| compound | symmetry | method | result |
|---|---|---|---|
| 2H-ScCuO2 | - | AM05 | unit cell volume (Z = 2) 101.0 Å³ |
| tetragonal AgInAt4 | I-4 | HSE06 | cell volume V 602.4 Å³; number of atoms in the cell 12; volume per atom 50.20 Å³ |
| monoclinic La2ScN3 | C2/m | r2SCAN | cell volume (144 atoms) 2344 Å³; volume per atom 16.28 Å³ |
| rhombohedral Nb2Si3C5 | R3m | PET-OMAD-S (machine-learned potential) | unit cell volume (hexagonal axes, 30 atoms) 353.8 Å³; volume per atom 11.79 Å³ |
| Nb2CSb MAX phase | - | PBEsol | volume of the unit cell (Z = 2) 124.1 Å³ |
| rock-salt TiC | Fm-3m | PBE | volume of the conventional unit cell 81.42 Å³; number of atoms in the cell 8 |
| monoclinic InSc3O6 | Cm | MACE-MPA-0 (machine-learned potential) | unit-cell volume 253.8 Å³; number of formula units Z 2 |
| hexagonal Ti5Ta | P-62m | PET-OMat-S (machine-learned potential) | unit-cell volume 104.7 Å³; number of atoms in the cell 6 |